Computed values

r²SCAN+U run on ScVO3 (R-3, No. 148) finished: mean on-site interatomic force constant (IFC) for Sc = 256 N/m, mean on-site interatomic force constant (IFC) for V = 282 N/m, mean on-site interatomic force constant (IFC) for O = 186 N/m
r²SCAN run on NiAs-type MnSb (P6_3/mmc, No. 194) finished: mean on-site interatomic force constant (IFC) for Mn = 94 N/m, mean on-site interatomic force constant (IFC) for Sb = 97 N/m
r²SCAN run on LiErGe (P-62m, No. 189) finished: mean on-site interatomic force constant (IFC) for Li = 55 N/m, mean on-site interatomic force constant (IFC) for Er = 105 N/m, mean on-site interatomic force constant (IFC) for Ge = 103 N/m
r²SCAN run on Zn2NF (Pna2_1, No. 33) finished: mean on-site interatomic force constant (IFC) for Zn = 202 N/m, mean on-site interatomic force constant (IFC) for N = 325 N/m, mean on-site interatomic force constant (IFC) for F = 65 N/m
r²SCAN+rVV10 run on I-Cu2WS4 (I-42m, No. 121) finished: mean on-site interatomic force constant (IFC) for Cu = 100 N/m, mean on-site interatomic force constant (IFC) for W = 527 N/m, mean on-site interatomic force constant (IFC) for S = 177 N/m
r²SCAN run on TaNbO5 (Cc, No. 9) finished: mean on-site interatomic force constant (IFC) for Ta = 484 N/m, mean on-site interatomic force constant (IFC) for Nb = 581 N/m, mean on-site interatomic force constant (IFC) for O = 236 N/m
r²SCAN+rVV10 run on LiAuI4 (P2_1/c, No. 14) finished: mean on-site interatomic force constant (IFC) for Li = 16 N/m, mean on-site interatomic force constant (IFC) for Au = 169 N/m, mean on-site interatomic force constant (IFC) for I = 65 N/m
r²SCAN run on BiAlO3 (Pmc2_1, No. 26) finished: mean on-site interatomic force constant (IFC) for Bi = 206 N/m, mean on-site interatomic force constant (IFC) for Al = 312 N/m, mean on-site interatomic force constant (IFC) for O = 210 N/m
r²SCAN run on La3Ga5SiO14 (P3, No. 143) finished: mean on-site interatomic force constant (IFC) for La = 183 N/m, mean on-site interatomic force constant (IFC) for Ga = 339 N/m, mean on-site interatomic force constant (IFC) for Si = 731 N/m, mean on-site interatomic force constant (IFC) for O = 236 N/m
r²SCAN run on Bi(BF4)3 (P6_3/m, No. 176) finished: mean on-site interatomic force constant (IFC) for Bi = 185 N/m, mean on-site interatomic force constant (IFC) for B = 571 N/m, mean on-site interatomic force constant (IFC) for F = 217 N/m
r²SCAN run on Zn2Sn3O8 (C2/m, No. 12) finished: mean on-site interatomic force constant (IFC) for Zn = 156 N/m, mean on-site interatomic force constant (IFC) for Sn = 426 N/m, mean on-site interatomic force constant (IFC) for O = 220 N/m
r²SCAN run on CrV3Se6 (P-1, No. 2) finished: mean on-site interatomic force constant (IFC) for Cr = 117 N/m, mean on-site interatomic force constant (IFC) for V = 113 N/m, mean on-site interatomic force constant (IFC) for Se = 119 N/m
r²SCAN+rVV10 run on Au3F8 (P2_1/c, No. 14) finished: mean on-site interatomic force constant (IFC) for Au = 437 N/m, mean on-site interatomic force constant (IFC) for F = 147 N/m
r²SCAN run on AgMg2InS4 (I-42m) finished: mean on-site interatomic force constant (IFC) for Ag = 44 N/m, mean on-site interatomic force constant (IFC) for Mg = 108 N/m, mean on-site interatomic force constant (IFC) for In = 168 N/m, mean on-site interatomic force constant (IFC) for S = 130 N/m
r²SCAN+rVV10 run on Na3DyCl6 (P2_1/c, No. 14) finished: mean on-site interatomic force constant (IFC) for Na = 30 N/m, mean on-site interatomic force constant (IFC) for Dy = 178 N/m, mean on-site interatomic force constant (IFC) for Cl = 60 N/m
r²SCAN run on ZnMnCr4Se8 (F-43m, No. 216) finished: mean on-site interatomic force constant (IFC) for Zn = 84 N/m, mean on-site interatomic force constant (IFC) for Mn = 109 N/m, mean on-site interatomic force constant (IFC) for Cr = 171 N/m, mean on-site interatomic force constant (IFC) for Se = 133 N/m
r²SCAN run on CdGa4As4Se (R3m, No. 160) finished: mean on-site interatomic force constant (IFC) for Cd = 98 N/m, mean on-site interatomic force constant (IFC) for Ga = 150 N/m, mean on-site interatomic force constant (IFC) for As = 172 N/m, mean on-site interatomic force constant (IFC) for Se = 132 N/m
r²SCAN run on Pb(N3)Cl (P2_1/m, No. 11) finished: mean on-site interatomic force constant (IFC) for Pb = 48 N/m, mean on-site interatomic force constant (IFC) for N = 673 N/m, mean on-site interatomic force constant (IFC) for Cl = 50 N/m
r²SCAN run on ZnO (P3m1, No. 156) finished: mean on-site interatomic force constant (IFC) for Zn = 177 N/m, mean on-site interatomic force constant (IFC) for O = 205 N/m
r²SCAN run on MgGaO(BO3) (Pnma) finished: mean on-site interatomic force constant (IFC) for Mg = 183 N/m, mean on-site interatomic force constant (IFC) for Ga = 274 N/m, mean on-site interatomic force constant (IFC) for B = 637 N/m, mean on-site interatomic force constant (IFC) for O = 322 N/m
r²SCAN+rVV10 run on 1T-SnSe2 (P-3m1, No. 164) finished: mean on-site interatomic force constant (IFC) for Sn = 145 N/m, mean on-site interatomic force constant (IFC) for Se = 105 N/m
r²SCAN run on Ga2Al4O9 (P-3c1, No. 165) finished: mean on-site interatomic force constant (IFC) for Ga = 312 N/m, mean on-site interatomic force constant (IFC) for Al = 327 N/m, mean on-site interatomic force constant (IFC) for O = 283 N/m
r²SCAN run on IrPSe (Pca2_1, No. 29) finished: mean on-site interatomic force constant (IFC) for Ir = 339 N/m, mean on-site interatomic force constant (IFC) for P = 277 N/m, mean on-site interatomic force constant (IFC) for Se = 234 N/m
r²SCAN run on Y5Ni2Bi (I4/mcm, No. 140) finished: mean on-site interatomic force constant (IFC) for Y = 73 N/m, mean on-site interatomic force constant (IFC) for Ni = 53 N/m, mean on-site interatomic force constant (IFC) for Bi = 83 N/m